Simulation summary

At the r2SCAN meta-GGA level, thortveitite-type Sc2Ge2O7 in C2/m shows a unit cell volume of 274.3 Å³, a number of formula units Z of 2 and a volume per atom of 12.47 Å³.
At the r2SCAN meta-GGA level, alpha-Ba2ZrF8 shows a unit cell volume (44 atoms) of 648.1 Å³.